DFT results

Crystal	Symmetry	Case	Functional	Result
Eu₂Fe₂Ge₂C	C2/m, monoclinic	-	r²SCAN	E_hull 84 meV/atom; atomization energy per atom 4.53 eV atom⁻¹; N(E_F) 0.76 per eV per atom; γ_bare 12.53 mJ/(mol K²); density 7.51 g/cm³
CsRbReS₄	P2₁/m, monoclinic	-	r²SCAN+rVV10	E_hull 14 meV/atom; atomization energy per atom 4.09 eV atom⁻¹; N(E_F) 0.49 per eV per atom; γ_bare 8.05 mJ/(mol K²); density 4.12 g/cm³; ΔH_f (incl. SOC) -0.954 eV atom⁻¹
CuGa₃As₂Te₂	P4̄m2, tetragonal	-	r²SCAN+rVV10	vibrational entropy at 50 K 38.4 J/(mol K); vibrational entropy at 100 K 105.6 J/(mol K); vibrational entropy at 200 K 213.6 J/(mol K); vibrational entropy at 298 K 287.2 J/(mol K); vibrational entropy at 600 K 422.4 J/(mol K); vibrational entropy at 1000 K 523.2 J/(mol K)
CaAu₂Si₂	P4/nmm, tetragonal	-	r²SCAN	E_hull 42 meV/atom; atomization energy per atom 4.12 eV atom⁻¹; N(E_F) 0.33 per eV per atom; γ_bare 3.85 mJ/(mol K²); density 8.58 g/cm³; ΔH_f (incl. SOC) -0.501 eV atom⁻¹
Pd₃Ag₂Sn	P2/m, monoclinic	-	PBEsol+DMFT	coefficient of the T-linear term in the electronic heat capacity 2.784 mJ/(mol K²)
HfTiZn	I4mm, tetragonal	-	r²SCAN	E_hull 15 meV/atom; atomization energy per atom 4.35 eV atom⁻¹; N(E_F) 0.82 per eV per atom; γ_bare 5.82 mJ/(mol K²); density 9.07 g/cm³; ΔH_f (incl. SOC) -0.179 eV atom⁻¹
TaRhGa	Pnma	-	PBEsol+DMFT	coefficient of the T-linear term in the electronic heat capacity 4.794 mJ/(mol K²)
Ta₂CoAl₃	R3̄m, rhombohedral	-	PBEsol+DMFT	coefficient of the T-linear term in the electronic heat capacity 13.926 mJ/(mol K²)
InPaO₄	C2/c, monoclinic	-	r²SCAN, harmonic, at constant volume	harmonic heat capacity C_V at 298 K (r2SCAN) 120.6 J/(mol K)
CoPtGe	P21/m	-	r²SCAN	E_hull 117 meV/atom; atomization energy per atom 4.96 eV atom⁻¹; N(E_F) 0.46 per eV per atom; γ_bare 3.27 mJ/(mol K²); density 13.09 g/cm³; ΔH_f (incl. SOC) -0.178 eV atom⁻¹
MoNi12Sb3	P4/mmm	-	r²SCAN	E_hull 62 meV/atom; atomization energy per atom 4.37 eV atom⁻¹; N(E_F) 0.83 per eV per atom; γ_bare 31.4 mJ/(mol K²); density 9.78 g/cm³; ΔH_f (incl. SOC) -0.045 eV atom⁻¹
YScHg	P2₁/m, monoclinic	-	r²SCAN	E_hull 26 meV/atom; atomization energy per atom 3.31 eV atom⁻¹; N(E_F) 0.37 per eV per atom; γ_bare 2.61 mJ/(mol K²); density 7.29 g/cm³; ΔH_f (incl. SOC) -0.504 eV atom⁻¹
Sc₄CSe	C2/c, monoclinic	-	r²SCAN	E_hull 64 meV/atom; atomization energy per atom 5.24 eV atom⁻¹; N(E_F) 0.75 per eV per atom; γ_bare 10.56 mJ/(mol K²); density 3.72 g/cm³
TiVO₄	I4₁md, tetragonal	-	PBEsol+DMFT	coefficient of the T-linear term in the electronic heat capacity 38.226 mJ/(mol K²)
RuNi₅ (010) surface	Pmmn, orthorhombic	3.7-Å-thick slab	PBEsol+DMFT	coefficient of the T-linear term in the electronic heat capacity 79.56 mJ/(mol K²)
Ba₈Ag₂Ga	C2/m, monoclinic	-	r²SCAN	E_hull 44 meV/atom; atomization energy per atom 2.41 eV atom⁻¹; N(E_F) 0.83 per eV per atom; γ_bare 21.4 mJ/(mol K²); density 4.61 g/cm³